DFT-r2SCAN gives Ca4As2S [I-42d] (remark: signs depend on the cell's orientation) a frequency-doubling coefficient d$_{14}$ of 3.92 pm/V.
DFT-r2SCAN predicts that half-Heusler SnCoV (remark: signs depend on the cell's orientation) has a frequency-doubling coefficient d$_{14}$ of 215 pm/V.
DFT-r2SCAN gives lanthanum tin fluoride (LaSnF$_7$) [P2$_1$] (remark: signs depend on the cell's orientation) a frequency-doubling coefficient d$_{22}$ of -0.34 pm/V, a frequency-doubling coefficient d$_{23}$ of 0.08 pm/V, a frequency-doubling coefficient d$_{16}$ of 0.08 pm/V and a frequency-doubling coefficient d$_{14}$ of 0.08 pm/V.
DFT-r2SCAN gives InAgSiSe$_4$ [I-4] (remark: signs depend on the cell's orientation) a frequency-doubling coefficient d$_{14}$ of 37.0 pm/V and a frequency-doubling coefficient d$_{31}$ of -25.8 pm/V.
DFT-r2SCAN predicts that silver copper aluminum telluride (AgCuAl$_2$Te$_4$) [I-42m] (remark: signs depend on the cell's orientation) has a frequency-doubling coefficient d$_{14}$ of -39.5 pm/V.
DFT-r2SCAN gives bismuth copper aluminum selenide (BiCu$_2$AlSe$_4$) [I-42m] (remark: signs depend on the cell's orientation) a frequency-doubling coefficient d$_{14}$ of -44.3 pm/V.
DFT-r2SCAN gives half-Heusler titanium cobalt antimonide (remark: signs depend on the cell's orientation) a frequency-doubling coefficient d$_{14}$ of 23.5 pm/V.